Computed values

## silver iodide (P$\bar{4}$2$_1$m, No. 113)
r2SCAN+rVV10 results
theoretical density: 6.71 g/cm^3
energy above the lowest-energy combination of other phases: 32 meV atom⁻¹
energy of cohesion: 2.55 eV atom⁻¹
measured: AgI (phase not stated): density = 5.675 g/cm³, cohesive energy = 108 kcal/mol